Computed values

| Compound | Space group | Theory | net moment of the non-4f electrons [μB per formula unit] |
|---|---|---|---|
| La₂Pm₃PuN₆ | C2/m | r²SCAN | 0.00 |